First-principles data

At the HSE06 + spin-orbit coupling level, hole carriers in Ba2TeO5 [C2/c] (remark: The holes are so heavy that they may hop rather than move in bands, which the calculation assumes) shows a Seebeck coefficient at 600 K and a carrier concentration of 1e+18 cm⁻³ of 829 μV K⁻¹, a Seebeck coefficient at 600 K and a carrier concentration of 1e+19 cm⁻³ of 631 μV K⁻¹, a Seebeck coefficient at 600 K and a carrier concentration of 1e+20 cm⁻³ of 433 μV K⁻¹ and a Seebeck coefficient at 600 K and a carrier concentration of 1e+21 cm⁻³ of 237 μV K⁻¹.
According to r²SCAN + spin-orbit coupling, hole carriers in CuInSeS [I212121] (remark: The undoped crystal's own electrons and holes change the coefficient by 10 μV/K or more up to 10¹⁸ per cm³ at 300 K, up to 10¹⁹ at 600 K and up to 10²⁰ at 900 K, and the second set's often at heavier doping and lower temperature too. Those values, of which some even have their sign reversed, hang on the gap, and on giving electrons and holes the same relaxation time. r2SCAN usually makes a gap too narrow. HSE06 gives these bands a gap of 0.97 eV) has a Seebeck coefficient at 600 K and a carrier concentration of 1e+18 cm⁻³ of -104 μV K⁻¹, a Seebeck coefficient at 600 K and a carrier concentration of 1e+19 cm⁻³ of 236 μV K⁻¹, a Seebeck coefficient at 600 K and a carrier concentration of 1e+20 cm⁻³ of 298 μV K⁻¹ and a Seebeck coefficient at 600 K and a carrier concentration of 1e+21 cm⁻³ of 131 μV K⁻¹.
At the HSE06 + spin-orbit coupling level, hole carriers in NASICON-type CdZr4(PO4)6 shows a Seebeck coefficient at 600 K and a carrier concentration of 1e+18 cm⁻³ of 712 μV K⁻¹, a Seebeck coefficient at 600 K and a carrier concentration of 1e+19 cm⁻³ of 514 μV K⁻¹, a Seebeck coefficient at 600 K and a carrier concentration of 1e+20 cm⁻³ of 316 μV K⁻¹ and a Seebeck coefficient at 600 K and a carrier concentration of 1e+21 cm⁻³ of 127 μV K⁻¹.
At the HSE06 + spin-orbit coupling level, hole carriers in Sr2WO5 [Pnma] shows a Seebeck coefficient at 600 K and a carrier concentration of 1e+18 cm⁻³ of 785 μV K⁻¹, a Seebeck coefficient at 600 K and a carrier concentration of 1e+19 cm⁻³ of 587 μV K⁻¹, a Seebeck coefficient at 600 K and a carrier concentration of 1e+20 cm⁻³ of 389 μV K⁻¹ and a Seebeck coefficient at 600 K and a carrier concentration of 1e+21 cm⁻³ of 197 μV K⁻¹.
At the HSE06 + spin-orbit coupling level, electrons in SrLa2Ta2N6 [I4/mmm] shows a Seebeck coefficient at 600 K and a carrier concentration of 1e+18 cm⁻³ of -631 μV K⁻¹, a Seebeck coefficient at 600 K and a carrier concentration of 1e+19 cm⁻³ of -434 μV K⁻¹, a Seebeck coefficient at 600 K and a carrier concentration of 1e+20 cm⁻³ of -238 μV K⁻¹ and a Seebeck coefficient at 600 K and a carrier concentration of 1e+21 cm⁻³ of -64 μV K⁻¹.
According to r²SCAN + spin-orbit coupling, electron carriers in ordered Ga1.5Al0.5O3 [R-3] has a Seebeck coefficient at 600 K and a carrier concentration of 1e+18 cm⁻³ of -427 μV K⁻¹, a Seebeck coefficient at 600 K and a carrier concentration of 1e+19 cm⁻³ of -235 μV K⁻¹ and a Seebeck coefficient at 600 K and a carrier concentration of 1e+20 cm⁻³ of -82 μV K⁻¹.
At the HSE06 + spin-orbit coupling level, holes in Au3NbTe4 [P-43m] shows a Seebeck coefficient at 600 K and a carrier concentration of 1e+18 cm⁻³ of 509 μV K⁻¹, a Seebeck coefficient at 600 K and a carrier concentration of 1e+19 cm⁻³ of 314 μV K⁻¹, a Seebeck coefficient at 600 K and a carrier concentration of 1e+20 cm⁻³ of 146 μV K⁻¹ and a Seebeck coefficient at 600 K and a carrier concentration of 1e+21 cm⁻³ of 78 μV K⁻¹.
According to r²SCAN + spin-orbit coupling, electron carriers in SrGeO4H2 [I-42d] has a Seebeck coefficient at 600 K and a carrier concentration of 1e+18 cm⁻³ of -475 μV K⁻¹, a Seebeck coefficient at 600 K and a carrier concentration of 1e+19 cm⁻³ of -280 μV K⁻¹ and a Seebeck coefficient at 600 K and a carrier concentration of 1e+20 cm⁻³ of -111 μV K⁻¹.
According to HSE06 + spin-orbit coupling, holes in Cu2ScInO4 [P-3m1] has a Seebeck coefficient at 600 K and a carrier concentration of 1e+18 cm⁻³ of 839 μV K⁻¹, a Seebeck coefficient at 600 K and a carrier concentration of 1e+19 cm⁻³ of 640 μV K⁻¹, a Seebeck coefficient at 600 K and a carrier concentration of 1e+20 cm⁻³ of 442 μV K⁻¹ and a Seebeck coefficient at 600 K and a carrier concentration of 1e+21 cm⁻³ of 244 μV K⁻¹.
At the r²SCAN + spin-orbit coupling level, electron carriers in zincblende beryllium telluride shows a Seebeck coefficient at 600 K and a carrier concentration of 1e+18 cm⁻³ of -591 μV K⁻¹, a Seebeck coefficient at 600 K and a carrier concentration of 1e+19 cm⁻³ of -394 μV K⁻¹, a Seebeck coefficient at 600 K and a carrier concentration of 1e+20 cm⁻³ of -205 μV K⁻¹ and a Seebeck coefficient at 600 K and a carrier concentration of 1e+21 cm⁻³ of -71 μV K⁻¹.
At the r²SCAN + spin-orbit coupling level, hole carriers in MgInAlS4 [I-4] shows a Seebeck coefficient at 600 K and a carrier concentration of 1e+18 cm⁻³ of 804 μV K⁻¹, a Seebeck coefficient at 600 K and a carrier concentration of 1e+19 cm⁻³ of 605 μV K⁻¹, a Seebeck coefficient at 600 K and a carrier concentration of 1e+20 cm⁻³ of 407 μV K⁻¹ and a Seebeck coefficient at 600 K and a carrier concentration of 1e+21 cm⁻³ of 211 μV K⁻¹.
According to HSE06 + spin-orbit coupling, hole carriers in ordered Mg0.5Cd0.5Te [Pmn21] has a Seebeck coefficient at 600 K and a carrier concentration of 1e+18 cm⁻³ of 589 μV K⁻¹, a Seebeck coefficient at 600 K and a carrier concentration of 1e+19 cm⁻³ of 393 μV K⁻¹, a Seebeck coefficient at 600 K and a carrier concentration of 1e+20 cm⁻³ of 211 μV K⁻¹ and a Seebeck coefficient at 600 K and a carrier concentration of 1e+21 cm⁻³ of 68 μV K⁻¹.
According to HSE06 + spin-orbit coupling, holes in BiMg2InO6 [R3] has a Seebeck coefficient at 600 K and a carrier concentration of 1e+18 cm⁻³ of 843 μV K⁻¹, a Seebeck coefficient at 600 K and a carrier concentration of 1e+19 cm⁻³ of 644 μV K⁻¹, a Seebeck coefficient at 600 K and a carrier concentration of 1e+20 cm⁻³ of 446 μV K⁻¹ and a Seebeck coefficient at 600 K and a carrier concentration of 1e+21 cm⁻³ of 250 μV K⁻¹.
According to r²SCAN + spin-orbit coupling, electron carriers in ZnGaAlTe3Se [P1] has a Seebeck coefficient at 600 K and a carrier concentration of 1e+18 cm⁻³ of -499 μV K⁻¹, a Seebeck coefficient at 600 K and a carrier concentration of 1e+19 cm⁻³ of -306 μV K⁻¹, a Seebeck coefficient at 600 K and a carrier concentration of 1e+20 cm⁻³ of -149 μV K⁻¹ and a Seebeck coefficient at 600 K and a carrier concentration of 1e+21 cm⁻³ of -73 μV K⁻¹.
At the HSE06 + spin-orbit coupling level, electron carriers in SrPS4 [P-1] shows a Seebeck coefficient at 600 K and a carrier concentration of 1e+18 cm⁻³ of -722 μV K⁻¹, a Seebeck coefficient at 600 K and a carrier concentration of 1e+19 cm⁻³ of -524 μV K⁻¹, a Seebeck coefficient at 600 K and a carrier concentration of 1e+20 cm⁻³ of -327 μV K⁻¹ and a Seebeck coefficient at 600 K and a carrier concentration of 1e+21 cm⁻³ of -131 μV K⁻¹.
According to r²SCAN + spin-orbit coupling, hole carriers in ordered ZnSnAs1.5P0.5 [C2] (remark: The undoped crystal's own electrons and holes change the coefficient by 10 μV/K or more up to 10¹⁸ per cm³ at 600 K and up to 10¹⁹ at 900 K, and the second set's often at heavier doping and lower temperature too. Those values hang on the gap, and on giving electrons and holes the same relaxation time. r2SCAN usually makes a gap too narrow. HSE06 gives these bands a gap of 0.95 eV) has a Seebeck coefficient at 600 K and a carrier concentration of 1e+18 cm⁻³ of 545 μV K⁻¹, a Seebeck coefficient at 600 K and a carrier concentration of 1e+19 cm⁻³ of 361 μV K⁻¹, a Seebeck coefficient at 600 K and a carrier concentration of 1e+20 cm⁻³ of 190 μV K⁻¹ and a Seebeck coefficient at 600 K and a carrier concentration of 1e+21 cm⁻³ of 76 μV K⁻¹.
According to HSE06 + spin-orbit coupling, electron carriers in AgCuO2 [C2/m] has a Seebeck coefficient at 600 K and a carrier concentration of 1e+18 cm⁻³ of -689 μV K⁻¹, a Seebeck coefficient at 600 K and a carrier concentration of 1e+19 cm⁻³ of -540 μV K⁻¹, a Seebeck coefficient at 600 K and a carrier concentration of 1e+20 cm⁻³ of -342 μV K⁻¹ and a Seebeck coefficient at 600 K and a carrier concentration of 1e+21 cm⁻³ of -150 μV K⁻¹.
At the HSE06 + spin-orbit coupling level, holes in BaSn2IF5 [Pmma] shows a Seebeck coefficient at 600 K and a carrier concentration of 1e+18 cm⁻³ of 586 μV K⁻¹, a Seebeck coefficient at 600 K and a carrier concentration of 1e+19 cm⁻³ of 387 μV K⁻¹, a Seebeck coefficient at 600 K and a carrier concentration of 1e+20 cm⁻³ of 192 μV K⁻¹ and a Seebeck coefficient at 600 K and a carrier concentration of 1e+21 cm⁻³ of 40 μV K⁻¹.
According to r²SCAN + spin-orbit coupling, electron carriers in cubic yttrium oxyfluoride [F-43m] has a Seebeck coefficient at 600 K and a carrier concentration of 1e+18 cm⁻³ of -776 μV K⁻¹, a Seebeck coefficient at 600 K and a carrier concentration of 1e+19 cm⁻³ of -578 μV K⁻¹, a Seebeck coefficient at 600 K and a carrier concentration of 1e+20 cm⁻³ of -381 μV K⁻¹ and a Seebeck coefficient at 600 K and a carrier concentration of 1e+21 cm⁻³ of -193 μV K⁻¹.
At the HSE06 + spin-orbit coupling level, holes in SrSiP2 [I-42d] shows a Seebeck coefficient at 600 K and a carrier concentration of 1e+18 cm⁻³ of 481 μV K⁻¹, a Seebeck coefficient at 600 K and a carrier concentration of 1e+19 cm⁻³ of 286 μV K⁻¹ and a Seebeck coefficient at 600 K and a carrier concentration of 1e+20 cm⁻³ of 118 μV K⁻¹.
According to HSE06 + spin-orbit coupling, holes in Zn(NH3)2Se4 [P21] has a Seebeck coefficient at 600 K and a carrier concentration of 1e+18 cm⁻³ of 703 μV K⁻¹, a Seebeck coefficient at 600 K and a carrier concentration of 1e+19 cm⁻³ of 505 μV K⁻¹, a Seebeck coefficient at 600 K and a carrier concentration of 1e+20 cm⁻³ of 309 μV K⁻¹ and a Seebeck coefficient at 600 K and a carrier concentration of 1e+21 cm⁻³ of 126 μV K⁻¹.
According to HSE06 + spin-orbit coupling, hole carriers in Y3In3ZrSe8 [R-3m] has a Seebeck coefficient at 600 K and a carrier concentration of 1e+18 cm⁻³ of 374 μV K⁻¹, a Seebeck coefficient at 600 K and a carrier concentration of 1e+19 cm⁻³ of 218 μV K⁻¹ and a Seebeck coefficient at 600 K and a carrier concentration of 1e+20 cm⁻³ of 75 μV K⁻¹.
At the r²SCAN + spin-orbit coupling level, hole carriers in AgScSnS4 [Imma] (remark: The undoped crystal's own electrons and holes change the coefficient by 10 μV/K or more up to 10¹⁹ per cm³ at 600 K and up to 10²⁰ at 900 K, and the second set's often at heavier doping and lower temperature too. Those values, of which some even have their sign reversed, hang on the gap, and on giving electrons and holes the same relaxation time. r2SCAN usually makes a gap too narrow. HSE06 gives these bands a gap of 0.92 eV) shows a Seebeck coefficient at 600 K and a carrier concentration of 1e+18 cm⁻³ of -8 μV K⁻¹, a Seebeck coefficient at 600 K and a carrier concentration of 1e+19 cm⁻³ of 428 μV K⁻¹, a Seebeck coefficient at 600 K and a carrier concentration of 1e+20 cm⁻³ of 284 μV K⁻¹ and a Seebeck coefficient at 600 K and a carrier concentration of 1e+21 cm⁻³ of 125 μV K⁻¹.
At the HSE06 + spin-orbit coupling level, electron carriers in tribarium tungstate [Fm-3m] shows a Seebeck coefficient at 600 K and a carrier concentration of 1e+18 cm⁻³ of -651 μV K⁻¹, a Seebeck coefficient at 600 K and a carrier concentration of 1e+19 cm⁻³ of -453 μV K⁻¹, a Seebeck coefficient at 600 K and a carrier concentration of 1e+20 cm⁻³ of -259 μV K⁻¹ and a Seebeck coefficient at 600 K and a carrier concentration of 1e+21 cm⁻³ of -98 μV K⁻¹.